Calculated properties

Hf<sub>2</sub>Pd (space group Fd-3m, #227) was studied in r2SCAN, where its E<sub>hull</sub> equals 68 meV atom⁻¹, its cohesive energy of the solid equals 6.05 eV/atom, its electronic density of states at the Fermi level N(E<sub>F</sub>) equals 1.04 per eV per atom, its unrenormalized Sommerfeld coefficient γ<sub>0</sub> equals 7.32 mJ/(mol K²), its mass per unit volume equals 12.88 g/cc and its DFT+SOC formation energy equals -0.451 eV/atom.